First-principles data

- SrLaSe2 [P4/mmm, tetragonal]: r²SCAN+rVV10 bulk modulus 61 GPa
- Ca2BiSbO6 [C2/m, monoclinic]: DFT (PBEsol) elastic Debye temperature 407.5 K
- MgHgSe2 [Cm, monoclinic]: PET-OMAD-S (machine-learned potential) energy relative to the Cm order -0.308 meV/atom
- AgMnBr3 [C2/m, monoclinic]: r²SCAN+U+rVV10 hole mass (along a) 0.90 m_e, hole mass (along b) 1.6 m_e
- TaRhNiCu [I-4m2]: optB88-vdW density of states within about 0.2 eV of the Fermi level 0.465 states/eV per atom, mean Fermi velocity 4.596 10⁵ m/s
- FePtGa [P63/mmc, hexagonal], (11-24) slab: DFT (r2SCAN) work function 4.63 eV
- interface of InSb with Cd0.6875Mg0.3125Se0.125Te0.875 (substrate: InSb(110)): HSE06 + SOC hole barrier from the first layer into the second 0.942 eV, calculated first layer's gap 0.077 eV, calculated second layer's gap 1.563 eV
- InGa5Al [P4/mmm, tetragonal]: DFT (r2SCAN) unscreened plasma energy of free electrons 8.94 eV, least unscreened plasma energy over polarisations 7.97 eV, lowest plasmon 13.31 eV, plasmonic quality −ε1/ε2 at 633 nm 1.8, sunlight absorbed by an opaque piece 13 %, daylight through a 10 nm film 9 %
- beta-Ga2O3 [C2/m], C on O's site, site 4i at 0.5 0 0.76, in the growth that favours it most: r²SCAN with HSE06 band edges (remark: further charges may be stable) formation energy with Fermi level at valence band top (charge -2) 12.10 eV
- rock-salt PbTe [Fm-3m]: hybrid DFT (HSE06) calculated least direct gap 1.16 eV; vs expt.: smallest direct gap 0.32 eV (rocksalt, 300 K)
- zinc-blende ZnO, (110) slab: the study of adsorption in HSE06 (starting from r²SCAN's structures) (remark: at this coverage) adsorption energy of H by HSE06 0.47 eV
- Zr2CuAuGa2 [P3m1, trigonal]: DFT (r2SCAN) formation energy -0.59 eV/atom
- Sc3Ge2 [R-3, rhombohedral]: DFT (r2SCAN) volume 20.9 Å³/atom
- EuPdPt [Imma]: DFT (r2SCAN) electrons per atom (filled shells, Pt 5d) 9.0, band centre from the Fermi level (filled shells, Pt 5d) -3.19 eV
- Ta2Ni(211)/InSb(110) junction: r²SCAN+rVV10 (remark: this method failed a lab check: work of separation) work of separation 2.36 J/m²
- ZrV2F8 [C2/m, monoclinic]: r²SCAN + SOC orbital moments (spins along [0.24 0 1], V) -0.028 μB, orbital moments (spins along b, V) -0.027 μB